{"compound": "ZrAuAg₂", "space_group": "Pmm2", "method": "DFT-PBEsol", "cell volume V [Å³]": 72.03, "number of formula units Z": 1, "volume per atom [Å³]": 18.01}
{"compound": "K₄Co₃F₁₂", "space_group": "C2/m", "method": "r2SCAN+U", "cell volume V [Å³]": 518.3, "number of atoms in the cell": 38}
{"compound": "A-type yttrium(III) oxide", "space_group": "P-3m1", "method": "DFT-PBEsol", "cell volume V (Z = 1) [Å³]": 66.25, "volume per atom [Å³]": 13.25}
{"compound": "Sc₃Ir₃SiP₂", "space_group": "P-62m", "method": "DFT-r2SCAN", "cell volume V (Z = 1) [Å³]": 136.9, "volume per atom [Å³]": 15.21}
{"compound": "rock-salt yttrium mononitride", "method": "DFT-r2SCAN", "cell volume V (8 atoms) [Å³]": 117.0}
{"compound": "Fr₂CoO₃", "space_group": "Cmcm", "method": "r2SCAN+U", "cell volume V (Z = 4) [Å³]": 566.4}
{"compound": "Ga₂AlBP₃Sb", "space_group": "P3m1", "method": "DFT-PBEsol", "cell volume V (8 atoms) [Å³]": 158.1}
{"compound": "LaMn₂SiN", "space_group": "Cmcm", "method": "DFT-r2SCAN", "cell volume V (Z = 4) [Å³]": 321.0}
{"compound": "RbAcMo₂O₈", "space_group": "I-4m2", "method": "DFT-r2SCAN", "cell volume V [Å³]": 440.4, "number of formula units Z": 2, "volume per atom [Å³]": 18.35}
{"compound": "ZrTiNi₄Si₄", "space_group": "Cmmm", "method": "DFT-r2SCAN", "cell volume V [Å³]": 263.7, "number of formula units Z": 2}
{"compound": "SrHfNi2Sb2", "space_group": "R3m", "method": "BLYP", "cell volume V (hexagonal axes, 18 atoms) [Å³]": 421.2}
{"compound": "ordered CdS₀.₇₅Te₀.₂₅", "space_group": "P3m1", "method": "DFT-PBEsol", "cell volume V [Å³]": 214.9, "number of atoms in the cell": 8, "volume per atom [Å³]": 26.86}